formula	space group	functional	result
monoclinic Al₄SeS₃	No. 8	MACE-MPA-0+D3(BJ) (machine-learned potential)	cell volume 357.4 Å³; number of formula units Z 2; volume per atom 22.34 Å³
Sc3Hf2Sn3	Cmcm	r2SCAN meta-GGA	cell volume V 717.1 Å³; number of atoms in the cell 32
trigonal Zn₂PI	No. 156	PET-OMat-S (machine-learned potential)	cell volume 111.8 Å³; number of atoms in the cell 4; volume per atom 27.95 Å³
chalcopyrite magnesium silicon nitride	-	r2SCAN meta-GGA	volume of the unit cell 169.0 Å³; number of atoms in the cell 16
beta-divanadium nitride	-	PET-OMat-S (machine-learned potential)	unit-cell volume (Z = 3) 94.97 Å³; volume per atom 10.55 Å³
monoclinic In₃Ti₇	No. 12	r2SCAN meta-GGA	volume of the conventional unit cell (20 atoms) 370.4 Å³; volume per atom 18.52 Å³
orthorhombic ordered TiGa₀.₂₅Al₀.₇₅	No. 47	MACE-MPA-0 (machine-learned potential)	cell volume (8 atoms) 128.0 Å³; volume per atom 16.00 Å³
HfNbCN	P3m1	PET-MAD-S 1.6 (machine-learned potential)	unit cell volume (4 atoms) 45.74 Å³
rhombohedral Co₁₃Fe₆La₅	No. 166	DFT (PBE)	volume of the conventional unit cell (hexagonal axes) 1104 Å³; number of formula units Z 3; volume per atom 15.34 Å³
hexagonal ScYLa₂O₆	No. 187	AM05	cell volume 194.2 Å³; number of atoms in the cell 10; volume per atom 19.42 Å³
tetragonal In₂GeTe₄	No. 119	r2SCAN meta-GGA	volume of the conventional unit cell 428.8 Å³; number of formula units Z 2; volume per atom 30.63 Å³
orthorhombic yttrium metaborate (YB₃O₆)	No. 29	r2SCAN meta-GGA	unit-cell volume (Z = 4) 338.0 Å³
tetragonal CrCu₂Rb₂S₄	No. 132	r2SCAN meta-GGA	unit cell volume (Z = 2) 410.2 Å³
trigonal Li₉Si₂B₂	No. 164	DFT (PBE)	cell volume V 174.3 Å³; number of formula units Z 1
orthorhombic GaNaCs₂As₂	No. 72	HSE06+D3	unit-cell volume (24 atoms) 695.5 Å³
monoclinic Ti₈C₄Bi	No. 12	r2SCAN meta-GGA	volume of the conventional unit cell (Z = 2) 361.1 Å³; volume per atom 13.89 Å³
tetragonal NbHfSr₂O₆	No. 123	BLYP	conventional cell volume (10 atoms) 142.6 Å³
trigonal CuNa₂Br₃	No. 164	PBE+D3(BJ)	unit cell volume 138.9 Å³; number of formula units Z 1
rhombohedral OsCd₃Na₃O₈	No. 166	r2SCAN meta-GGA	volume of the conventional unit cell (hexagonal axes, Z = 3) 613.8 Å³; volume per atom 13.64 Å³
Mg3B5C	Amm2	SevenNet-0 (machine-learned potential)	unit cell volume 166.4 Å³; number of formula units Z 2
Mg2HgSe2Te	Cm	PET-OMat-S (machine-learned potential)	cell volume (Z = 2) 364.9 Å³
tetragonal ordered Ca₀.₅Sr₀.₅PbO₃	No. 123	DFT (PBEsol)	volume of the unit cell (10 atoms) 149.7 Å³
tetragonal PdPr₂O₄	No. 139	r2SCAN meta-GGA	unit cell volume 202.9 Å³; number of formula units Z 2
tetragonal Pt₃Te	No. 139	r²SCAN+D4	cell volume (Z = 4) 309.1 Å³